First-principles data

Calculations on Cl on O's site in La2WO6 [Pmn21] (site 2a at 0 0.45 0.54, in the growth that favours it most) with r2SCAN with HSE06 band edges (remark: further charges may be stable) yield an E_f(q = +1, EF = E_VBM) of -1.80 eV and an E_f(q = 0, EF = E_VBM) of 1.49 eV. With r2SCAN+rVV10, we obtain for TiMoCo2Ge2 [P-42c] a ρ of 7.83 g/cm³, an energy above the convex hull of competing phases of -29 meV atom⁻¹ and an E_coh of 5.28 eV/atom. With RPA@r2SCAN, we obtain for ZrCo2Si2 [I4/mmm, no. 139] a heat of formation of -0.70 eV/atom. With r²SCAN, we obtain for AgCuMg2 [P4/mmm, no. 123] a volume-normalized absorption cross section of a small nanosphere in water (400–700 nm) of 11 μm²/μm³ and a volume-normalized absorption cross section of a small nanosphere in water (700–1350 nm) of 3.0 μm²/μm³. Calculations on Ni2CoSc4 [R-3m, no. 166] with r²SCAN yield a maximum local moment m_max of 0.98 μ_B, a magnetic polarization J of 0.00 T, an absolute value of the spin polarization at EF of 0.00 % and an E(lowest non-FM order) − E(FM) of -5 meV per magnetic atom. Calculations on Gd2CCl [R-3m] with r²SCAN yield an elastic constant C11 of 154 GPa, an elastic constant C12 of 36.1 GPa, an elastic constant C13 of 41.1 GPa, an elastic constant C33 of 114 GPa, an elastic constant C44 of 44.1 GPa and an elastic constant C14 of 13.2 GPa. Calculations on NiTiGe [Pnma, no. 62] with r²SCAN yield an absolute value of the nuclear quadrupole coupling constant of nickel of 6.13 MHz, a highest-frequency Ni NQR line of 3.14 MHz, a Vzz(Ge) of 3.49 ×10²¹ V/m², an asymmetry parameter of the electric field gradient at Ge of 0.53, an absolute value of the nuclear quadrupole coupling constant of germanium of 16.6 MHz and a highest-frequency Ge NQR line of 2.70 MHz. With GGA-PBEsol, we obtain for BiPt2PdTe [P21/m, no. 11] a heat of formation of -0.17 eV/atom.